Calculated properties

- BiNa2Cs in P-3m1: PET-OMAD-S (machine-learned potential) unit cell volume (Z = 2) 305.0 Å³, volume per atom 38.12 Å³
- PbSi5 in C2/m: PET-OMat-S (machine-learned potential) unit cell volume 559.7 Å³, number of atoms in the cell 24